DFT results

## Ca5Mn4O10 (C2/m, monoclinic)
r²SCAN+U results
conventional cell volume (Z = 2): 487.2 Å³
volume per atom: 12.82 Å³

## ordered In0.5Ga0.5P0.5Sb0.5 (Pmm2, orthorhombic)
DFT-PBE results
conventional cell volume (4 atoms): 112.4 Å³

## Hf3TaRh2 (P4/mmm)
DFT (r2SCAN) results
conventional cell volume (6 atoms): 108.2 Å³

## Li3NdTm2Se6 (C2/m, monoclinic)
DFT (r2SCAN) results
conventional cell volume: 559.0 Å³
number of atoms in the cell: 24

## Pb2LaNbO6 (Pmm2, orthorhombic)
SevenNet-l3i5 (machine-learned potential) results
conventional cell volume: 182.6 Å³
number of atoms in the cell: 10
volume per atom: 18.26 Å³

## HfVCr2N2 (Amm2)
DFT (r2SCAN) results
remark: doubtful
conventional cell volume: 140.8 Å³
number of formula units Z: 2
volume per atom: 11.73 Å³

## AlGa5N3P3 (Cm, monoclinic)
HSE06+D3(BJ) results
conventional cell volume: 362.9 Å³
number of formula units Z: 2

## 1T-silicon ditelluride
DFT (LDA) results
conventional cell volume: 78.56 Å³
number of atoms in the cell: 3

## SnSi3 (R3m)
DFT-PBE results
conventional cell volume (hexagonal axes): 287.7 Å³
number of formula units Z: 3
volume per atom: 23.98 Å³

## Sc6Rh2Ag (Immm, orthorhombic)
DFT (r2SCAN) results
conventional cell volume: 744.5 Å³
number of formula units Z: 4
volume per atom: 20.68 Å³

## Pb2ZrRuO6 (I4mm)
SevenNet-l3i5 (machine-learned potential) results
conventional cell volume (Z = 2): 273.9 Å³

## YCo2 (P6_3/mmc, hexagonal)
DFT-PBE results
conventional cell volume: 186.0 Å³
number of formula units Z: 4

## LiLuTe2 (R-3m)
DFT-PBEsol results
conventional cell volume (hexagonal axes): 318.6 Å³
number of atoms in the cell: 12

## Li3Mg2Ti2B2 (P-6m2, hexagonal)
DFT (r2SCAN) results
conventional cell volume: 148.3 Å³
number of formula units Z: 1
volume per atom: 16.48 Å³

## K4AuCuP2 (C2/m, monoclinic)
MACE-MPA-0 (machine-learned potential) results
conventional cell volume (Z = 2): 433.9 Å³

## Cu3Au5 (Amm2, orthorhombic)
EAM (force field) results
conventional cell volume: 233.5 Å³
number of formula units Z: 2
volume per atom: 14.59 Å³

## ordered GaP0.5As0.25Sb0.25 (P-42m, tetragonal)
DFT (LDA) results
conventional cell volume (8 atoms): 177.7 Å³

## Mo3Ni2Si3 (Cmcm, orthorhombic)
DFT (r2SCAN) results
conventional cell volume (Z = 4): 415.7 Å³

## Ta4Co (I4/m, tetragonal)
DFT (r2SCAN) results
conventional cell volume: 168.1 Å³
number of formula units Z: 2

## In3PAsSb (Cm, monoclinic)
optPBE-vdW results
conventional cell volume: 372.0 Å³
number of atoms in the cell: 12
volume per atom: 31.00 Å³

## V2C (Pnma)
DFT (r2SCAN) results
conventional cell volume (Z = 4): 129.2 Å³

## Fe3IBr7 (P1, triclinic)
r²SCAN+U+rVV10 results
conventional cell volume (Z = 1): 307.4 Å³
volume per atom: 27.95 Å³

## Sr3Ti2SnO9 (P-3m1, trigonal)
rigid-ion Morse (force field) results
conventional cell volume (Z = 1): 187.7 Å³
volume per atom: 12.51 Å³

## zincblende indium arsenide (F-43m, cubic)
HSE06+D3 results
conventional cell volume (8 atoms): 218.6 Å³
volume per atom: 27.33 Å³

## Ti2VPd (Ama2, orthorhombic)
DFT (r2SCAN) results
conventional cell volume: 246.6 Å³
number of atoms in the cell: 16

## Fe(OH)Cl (Pmc2_1, orthorhombic)
DFT-PBE results
conventional cell volume: 222.9 Å³
number of atoms in the cell: 16

## Ba4TiNb3O12 (Im-3m, cubic)
r²SCAN+U results
conventional cell volume (Z = 2): 542.0 Å³
volume per atom: 13.55 Å³

## double perovskite Cs2NaScBr6 (Fm-3m)
DFT (r2SCAN) results
conventional cell volume: 1369 Å³
number of atoms in the cell: 40

## ScTaP2 (P4/mmm, tetragonal)
rev-vdW-DF2 results
conventional cell volume (4 atoms): 67.39 Å³

## KTlIn2TeSe3 (C2/c, monoclinic)
r²SCAN+rVV10 results
conventional cell volume (64 atoms): 2077 Å³
volume per atom: 32.46 Å³

## CdHg4Se2Te3 (Cm, monoclinic)
DFT (r2SCAN) results
conventional cell volume: 662.4 Å³
number of formula units Z: 2

## Mn3Ga2Al (Cmmm, orthorhombic)
PET-OMat-S (machine-learned potential) results
conventional cell volume (Z = 2): 159.5 Å³
volume per atom: 13.30 Å³